Simulation summary

When Sm2ZrS5 (space group Pnma) (at 300 K) is calculated with DFT-r2SCAN, the lattice thermal conductivity (κ_l) along [100] is 2.3 W/(m·K), the b-axis lattice thermal conductivity is 3.5 W/(m·K) and the κ_lat (c axis) is 3.0 W/(m·K).